First-principles data

G0W0+BSE gives SiC2N4 in Pn-3m (+1.2% biaxial strain in the (111) plane) (remark: doubtful: the result may have an error that comes from the set-up or the analysis) an optical gap (lowest bright exciton) of 5.413 eV, an onset energy of strong light absorption (abs. coeff. 10/μm) of 5.308 eV, an optical reflectivity at a wavelength of 589 nm of 5.957 % and an optical constant n at 589 nm of 1.646.
HSE06+BSE gives trigonal KMgIrCl$_6$ in P312 (on the lattice of RbMgIrCl6) an optical gap (lowest bright exciton) of 3.074 eV.
HSE06+BSE gives PtN2O2 in R-3m (at 2 GPa) an optical gap (lowest bright exciton) of 3.333 eV and a refractive index at 589 nm including excitonic effects of 2.449.
HSE06+BSE predicts that SrNiSeO6 in P312 (at 2 GPa) has an optical gap (lowest bright exciton) of 2.255 eV.
HSE06+BSE gives barium nickel trioxide (BaNiO3) in P63mc (+2% biaxial strain in (0001), no Poisson relaxation) an optical gap (lowest bright exciton) of 2.684 eV.
G0W0+BSE predicts that monoclinic Pt$_2$GeO$_6$ in C2/m has an optical gap (lowest bright exciton) of 3.661 eV and a refractive index at 589 nm including excitonic effects of 2.430.
HSE06+BSE predicts that Ba2NiPdO6 in P-3m1 has an optical gap (lowest bright exciton) of 2.700 eV.
G0W0+BSE gives monoclinic CoAsO$_4$ in C2/m an optical gap (lowest bright exciton) of 3.992 eV.